- CrRh8 (space group I4/mmm): rev-vdW-DF2 (remark: doubtful: it includes the strain energy of another functional's geometry) E_form -0.1 eV atom⁻¹
- K3V(O2)4 (space group I-42m): r2SCAN potassium 3p occupation number per atom 6.0, occupied K 3p band centre relative to the VBM -12.41 eV, vanadium 3d occupation number per atom 2.8, occupied V 3d band centre relative to the VBM -3.57 eV, oxygen 2p occupation number per atom 4.4, occupied O 2p band centre relative to the VBM -3.66 eV